Calculated properties

La7Sn3 [C2/m] was studied in r2SCAN, where its formation energy equals -0.63 eV/atom.